Simulation summary

With DFT (r2SCAN), we obtain for BaPdTeO6 in P312 (at 600 K) a lattice thermal conductivity of 4.0 W/(m K), an isotopically pure lattice thermal conductivity of 4.0 W/(m K), a lattice thermal conductivity in 100 nm grains of 3.4 W/(m K), a lattice thermal diffusivity of 1.6 mm²/s, an isochoric heat capacity of 2.49 MJ/(m³ K) and a heat capacity weighted anharmonic linewidth percent of frequency of 1.8.
Calculations on Er2MgSe4 spinel (T = 600 K) with r2SCAN+rVV10 yield a lattice thermal conductivity of 2.4 W/(m K), an isotopically pure lattice thermal conductivity of 2.4 W/(m K), a lattice thermal conductivity in 100 nm grains of 1.5 W/(m K), a lattice thermal diffusivity of 1.6 mm²/s, an isochoric heat capacity of 1.51 MJ/(m³ K) and a heat capacity weighted anharmonic linewidth percent of frequency of 3.1.
With r2SCAN+rVV10, we obtain for monoclinic thorium triselenide in P21/m (T = 600 K) a lattice thermal conductivity of 1.3 W/(m K), an isotopically pure lattice thermal conductivity of 1.3 W/(m K), a lattice thermal conductivity in 100 nm grains of 1.0 W/(m K), a lattice thermal diffusivity of 0.93 mm²/s, an isochoric heat capacity of 1.41 MJ/(m³ K) and a heat capacity weighted anharmonic linewidth percent of frequency of 4.0.
Calculations on rhombohedral BiScSe3 in R3m (T = 600 K) with r2SCAN+rVV10 yield a lattice thermal conductivity of 1.6 W/(m K), an isotopically pure lattice thermal conductivity of 1.6 W/(m K), a lattice thermal conductivity in 100 nm grains of 1.2 W/(m K), a lattice thermal diffusivity of 1.0 mm²/s, an isochoric heat capacity of 1.55 MJ/(m³ K) and a heat capacity weighted anharmonic linewidth percent of frequency of 4.9.